Simulation summary

[PET-OMat-S (machine-learned potential)] NbW₂AlN₄ in P3m1, no. 156: lowest zone-center optical phonon frequency (negative if imaginary) = 42.09 cm⁻¹
[DFT-PBEsol] Cs₃K₂AuBi₂ in R3̄m, no. 166, +3.6% shear deformation between [0001] and [112̄0]: calculated smallest valence-to-conduction band gap at the same k-point = 0.953 eV